Calculations on V3CrO8 [Immm] with DFT (PBE) yield a volume of the unit cell (24 atoms) of 238.6 Å³.
Calculations on B2PN [P-4m2] with DFT (r2SCAN) yield a cell volume (4 atoms) of 34.83 Å³ and a volume per atom of 8.708 Å³.
Calculations on Mg3 Pb1 Se1 Te3 [P3m1, no. 156] with DFT (PBEsol) yield a conventional cell volume of 271.7 Å³ and a number of atoms in the cell of 8.
Calculations on Se3 Si1 Zn1 [R-3, no. 148] with DFT (LDA) (remark: doubtful: it relaxed to a cell whose proportions differ from the given one's by over 8%) yield a unit cell volume (hexagonal axes) of 605.8 Å³ and a number of formula units Z of 6.
With DFT (PBEsol), we obtain for Ge2 O8 Si1 Zr1 [Pm, no. 6] a conventional cell volume (Z = 1) of 118.1 Å³.
With DFT (r2SCAN), we obtain for F7 In1 K1 Lu1 [Amm2, no. 38] a cell volume V of 310.4 Å³, a number of formula units Z of 2 and a volume per atom of 15.52 Å³.
Calculations on Br24 Li6 Sn8 Tl1 [C2, no. 5] with HSEsol yield a unit cell volume (Z = 4) of 4942 Å³.
Calculations on Cu1 Te3 Th1 Tl1 [Cmcm, no. 63] with r2SCAN+rVV10 yield a cell volume V (24 atoms) of 762.5 Å³ and a volume per atom of 31.77 Å³.
Calculations on LiNbO3-type lithium osmate with DFT (r2SCAN) yield a unit cell volume (hexagonal axes, 30 atoms) of 293.4 Å³.
With rVV10, we obtain for Pd2 Ta1 [Immm, no. 71] a cell volume V of 97.83 Å³ and a number of formula units Z of 2.
Calculations on alpha-manganous sulfide [Fm-3m, no. 225] with r2SCAN+rVV10 (remark: not the ground state) yield a cell volume V (8 atoms) of 140.5 Å³.
Calculations on Ca3Ag3As2P [P-62m] with PET-MAD-S 1.6 (machine-learned potential) yield a unit cell volume (Z = 1) of 187.9 Å³.
With MACE-MPA-0 (machine-learned potential), we obtain for Bi2 Ge2 S1 Se1 Te3 [Cm, no. 8] a unit cell volume (Z = 2) of 557.0 Å³.
With DFT (r2SCAN), we obtain for V3WIr4 [Cmmm] a cell volume V of 224.0 Å³ and a number of formula units Z of 2.
Calculations on As1 Te3 [R-3m, no. 166] with r2SCAN+rVV10 yield a unit cell volume (hexagonal axes, Z = 3) of 342.1 Å³.
With DFT (r2SCAN), we obtain for IrZn2Ge [P63/mmc] a unit cell volume (Z = 2) of 123.3 Å³.
Calculations on At2 Cd1 [Fdd2, no. 43] with hybrid DFT (HSE06) yield a volume of the unit cell (Z = 8) of 1162 Å³.
Calculations on Al3 B1 Sb4 [R3m, no. 160] with SCAN+rVV10 yield a cell volume V (hexagonal axes, Z = 3) of 636.4 Å³ and a volume per atom of 26.52 Å³.
Calculations on Al2 Ru2 Ta1 [I4/mmm, no. 139] with DFT (r2SCAN) yield a unit cell volume (Z = 2) of 144.7 Å³.
Calculations on Ge1 Hg1 K2 Se4 [I-42m, no. 121] with hybrid DFT (HSE06) yield a unit cell volume (16 atoms) of 457.1 Å³.
With r2SCAN+rVV10, we obtain for K3P11 [Pbcn] a cell volume (56 atoms) of 1486 Å³ and a volume per atom of 26.53 Å³.
With DFT (PBE), we obtain for ordered Hf0.5Ti0.5NbN2 [P2/m, no. 10] a unit cell volume of 85.91 Å³, a number of atoms in the cell of 8 and a volume per atom of 10.74 Å³.
With DFT (r2SCAN), we obtain for As2 Ca1 Y2 [P4/mbm, no. 127] a cell volume V (10 atoms) of 245.1 Å³.
With DFT (PBE), we obtain for Al1 N4 Sc1 Y2 [I4/mmm, no. 139] a cell volume V of 203.9 Å³ and a number of formula units Z of 2.